* Al5As4Sb (Imm2): DFT (PBEsol) (remark: doubtful) mean electronic relative permittivity 10.15, long-wavelength refractive index (mean over directions) 3.186
* Pb$_{5}$Sn$_{3}$O$_{12}$ (P1): DFT (PBEsol) (remark: doubtful) mean electronic relative permittivity 7.411, long-wavelength refractive index (mean over directions) 2.722
* rhombohedral KNbO3 (R3m): DFT (PBEsol) mean electronic relative permittivity 5.524, long-wavelength refractive index (mean over directions) 2.350, birefringence (extraordinary less ordinary index) -0.090; vs observed: KNbO3 (Amm2): electronic permittivity = 4.69, refractive index = 2.33 (at 633 nm); KNbO3 (orthorhombic, Amm2): size of the birefringence = 0.1323 (single crystal, at 1064 nm)
* AlPS$_{2}$Se$_{2}$ (P1): DFT (PBEsol) mean electronic relative permittivity 6.333, long-wavelength refractive index (mean over directions) 2.517
* Mg$_{2}$Sr$_{4}$Sb$_{3}$As (Cm): DFT (PBEsol) (remark: doubtful) mean electronic relative permittivity 9.817, long-wavelength refractive index (mean over directions) 3.133
* HgCd$_{2}$MgS$_{4}$ (Pm), uniaxial strain ε = -2.4% along [001]: DFT (PBEsol) (remark: doubtful) mean electronic relative permittivity 6.306, long-wavelength refractive index (mean over directions) 2.511
* Ga$_{2}$O$_{3}$ (gallia) (Pnma): r2SCAN meta-GGA mean electronic relative permittivity 3.549, long-wavelength refractive index (mean over directions) 1.884; vs observed: Ga2O3 (C2/m): refractive index = 1.93; Ga2O3 (β, C2/m): electronic permittivity = 3.6
* InGaAlN3 (Pmm2): DFT (PBEsol) (remark: doubtful) mean electronic relative permittivity 6.241, mean lattice thermal conductivity at 300 K 61.19 W/(m K), mean lattice thermal conductivity at 300 K with a single isotope of each element 62.61 W/(m K), long-wavelength refractive index (mean over directions) 2.498
* Cs3KPt2H4 (P-4m2): DFT (PBEsol) mean electronic relative permittivity 3.666, long-wavelength refractive index (mean over directions) 1.915, lowest optical phonon at the zone centre (negative if imaginary) 10.43 cm⁻¹
* monoclinic CsRbK$_{2}$Au$_{2}$Sb$_{2}$ (Pm): DFT (PBEsol) (remark: doubtful) mean electronic relative permittivity 7.699, long-wavelength refractive index (mean over directions) 2.775
* AgZn2ScSe4 (Pm): DFT (PBEsol) (remark: doubtful) mean electronic relative permittivity 7.675, long-wavelength refractive index (mean over directions) 2.770
* AgAlSe$_{2}$ (silver aluminum diselenide) (P6$_{3}$/mmc): r2SCAN+D3(BJ)-ATM mean electronic relative permittivity 7.084, long-wavelength refractive index (mean over directions) 2.662; vs observed: AgAlSe2 (chalcopyrite, I-42d): refractive index = 2.47